Q: What does MS2 give for CdNiOS in P4/nmm?
A: The D(E) averaged from about 0.2 eV below to about 0.2 eV above E_F is 0.448 states/eV per atom.

Task: estimate the PBEsol result for HfNi₄S₄ in #121 ((110) plane strained biaxially by -0.5%).
Answer: D(E) averaged from about 0.2 eV below to about 0.2 eV above E_F 0.808 states/eV per atom, E_strain 0.361 meV per atom and average in-plane stress (tensile positive) -0.733 GPa

Q: What does rSCAN give for La₂Cu₂Au₃ in #12 (P = 1 GPa)?
A: The D(E) averaged from about 0.2 eV below to about 0.2 eV above E_F is 0.552 states/eV per atom.

Task: estimate the PBEsol result for Ag₇Zn₃ in #12 ((001) plane strained biaxially by -1%).
Answer: D(E) averaged from about 0.2 eV below to about 0.2 eV above E_F 0.245 states/eV per atom, E_strain 1.321 meV per atom and average in-plane stress (tensile positive) -1.337 GPa

Task: estimate the r²SCAN+SOC result for Ti3TaIn2 in P-3m1.
Answer: D(E) averaged from about 0.2 eV below to about 0.2 eV above E_F 0.713 states/eV per atom

Q: What does PBEsol give for V4WOs in Cmmm?
A: The D(E) averaged from about 0.2 eV below to about 0.2 eV above E_F is 0.474 states/eV per atom, the modulus of rigidity (Hill average) is 124.0 GPa, the polycrystalline Young's modulus (Hill) is 321.2 GPa, the Poisson's ratio (Voigt–Reuss–Hill average) is 0.295, the polycrystalline longitudinal sound velocity is 5.976 km/s and the polycrystalline transverse sound velocity is 3.224 km/s.

Task: estimate the LDA result for W₂Pt in #140.
Answer: D(E) averaged from about 0.2 eV below to about 0.2 eV above E_F 0.645 states/eV per atom

Task: estimate the MS-PBEl result for PdPtTe₂ in #47.
Answer: D(E) averaged from about 0.2 eV below to about 0.2 eV above E_F 0.135 states/eV per atom